[PBEsol+DMFT at 600 K, paramagnetic] CrO2 in Pnma: mass enhancement by DMFT = 4.8, electronic heat capacity coefficient γ by DMFT, per formula unit = 30.2 mJ/(mol K²), largest instantaneous local moment along one axis by DMFT = 2.35 μB, paramagnet's largest lasting local moment along one axis by DMFT = 1.9 μB, paramagnet's gap by DMFT = 0.0 eV [measured: CrO2 (P42/mnm): Sommerfeld coefficient = 2.499 mJ/(mol K²) (fit including T^3/2 magnon term, specific heat)]